Calculated properties

DFT-HSE06 predicts that SrCaMg4N4 (space group C2/m) has a net moment of 0.0 μB/atom.
DFT-r2SCAN gives HfY2Zn6 (space group P6/mmm, #191) a states at the Fermi level of 0.51 per eV per atom.
rVV10 gives C4Se6 (space group P2_1/c, #14) (at 1 gigapascals) (remark: doubtful) a hole mass (harmonic mean over directions) of 1.826 m_e.
DFT-r2SCAN predicts that Mg6RhZn (space group I4/mmm, #139) has a field gradient Vzz (Rh) of -2.39 ×10²¹ V/m², a field gradient's asymmetry (Rh) of 0.00, a field gradient Vzz (Zn) of 2.76 ×10²¹ V/m², a field gradient's asymmetry (Zn) of 0.00, a quadrupole coupling size (Zn) of 8.13 MHz and a highest NQR line (Zn) of 2.44 MHz.
DFT-r2SCAN gives Ba3HfO9Sn2 (space group P-3m1, #164) (temp. 300 K) a frequency below which heat is carried in 100 nm grains (50%) of 105 cm-1 and a frequency below which heat is carried in 100 nm grains (90%) of 300 cm-1.
DFT-r2SCAN gives Ga4RhRu3 (space group Pmmm, #47) an energy of formation of -0.5 eV/atom.
r2SCAN+rVV10 gives SrHfO3(001) [Pnma]/PbZrO3(100) [Pbam], fit 3 a work of separation of 1.44 J/m², a shortest distance across of 2.03 Å and an interface dipole of 0.395 eV.
DFT-r2SCAN predicts that Ti2Pt2SnSi (space group Pm) has an electron density of states mass of 1.4 m_e, an effective density of conduction states at 300 K of 4.4e+19 per cm³, a distance to the next conduction band of 0.00 eV, a hole mass of 1.4 m_e, a hole density of states mass of 3.3 m_e and an effective density of valence states at 300 K of 1.5e+20 per cm³.
DFT-r2SCAN predicts that Mg2Ti3 (space group C2/m, #12) has a net moment of 0.0 μB/atom.
DFT-r2SCAN gives CuGePS (space group R3m, #160) (temp. 300 K) a cubic forces at classical thermal displacements percent of harmonic of 17, a four phonon percent of heat carrying phonons scattering of 12 and a tunnelling percent of conductivity of 0.00.
DFT-r2SCAN predicts that LiSi3Sr2 (space group Fddd, #70) has an interband ε2 (0.5 eV) of 13, an interband ε2 (0.75 eV) of 9.3, an interband ε2 (1 eV) of 12, an interband ε2 (1.25 eV) of 16, an interband ε2 (1.5 eV) of 8.7 and an interband ε2 (2 eV) of 9.6.
DFT-r2SCAN gives SrCaSn2O6 (space group Pmc21) a distance to the next valence band of 0.00 eV.
DFT-r2SCAN predicts that AsPrSe (100) (space group P4/nmm, #129) (terminated by AsPrSe over AsPrSe) has a surface energy of 1.0 J/m2.
DFT-r2SCAN predicts that NPtV2 (space group Cmcm, #63) has a resistivity times mean free path along worst axis of 37.0 ×10⁻¹⁶ Ω m².
DFT-r2SCAN predicts that Hf3Ni2IrGa3 (space group P-62m) has a resistivity times mean free path along worst axis of 68.9 ×10⁻¹⁶ Ω m².
r2SCAN+rVV10 gives non-crystalline (Hf0.88Si0.12)O2 (remark: a learned potential made the glass) a harmonic heat capacity (100 K) of 0.119 J/(g K), a harmonic heat capacity (150 K) of 0.178 J/(g K), a harmonic heat capacity (200 K) of 0.224 J/(g K), a harmonic heat capacity (250 K) of 0.260 J/(g K), a harmonic heat capacity (300 K) of 0.286 J/(g K) and a harmonic heat capacity (400 K) of 0.322 J/(g K).
r2SCAN+rVV10 with HSE06 band edges predicts that Si incorporated on the Ga sublattice in BaGa2Se4 (space group Cccm, #66) (under the most favorable growth conditions for the defect) (remark: further charges may be stable) has a formation energy with Fermi level at valence band top (charge +1) of -1.25 eV and a formation energy with Fermi level at valence band top (charge -1) of 3.99 eV.
DFT-PBEsol predicts that GdGe2MgPt (space group I-4m2, #119) has a bulk modulus of 105 GPa.
r2SCAN+rVV10 predicts that NaAg2ICl8 (space group P2/m) has an electrons per atom (filled shells, Ag 4d) of 9.5, a band centre from the valence band top (filled shells, Ag 4d) of -3.17 eV, an electrons per atom (filled shells, I 5p) of 3.9, an electrons per atom (filled shells, Cl 3p) of 5.4 and a band centre from the valence band top (filled shells, Cl 3p) of -2.34 eV.
PET-OMat-S (machine-learned potential) gives Lu6Se5 (space group C2/m, #12) (-0.8% (001) biaxial strain) an energy relative to the unstrained cell of 0.929 meV/atom and a mean in-plane stress, positive in tension of -0.786 GPa.
PET-OMat-S (machine-learned potential) predicts that Al4RhRu2 (space group R-3m, #166) (remark: without LO-TO splitting) has a top optical phonon of 347 cm-1.
DFT-r2SCAN predicts that Ag2MgO4 (space group I4_1/a, #88) has a calculated least direct gap of 1.36 eV.
DFT-r2SCAN predicts that HfNb2WC3 (space group R3m) (at 6 GPa) has a density of states within about 0.2 eV of the Fermi level of 0.352 states/eV per atom.
AK13 gives Cu2CdSiS4 (space group I-42m) a hole mass (harmonic mean over directions) of 0.913 m_e.